At the PBEsol level, In2NAs (#115) shows a unit cell volume (Z = 1) of 84.58 Å³.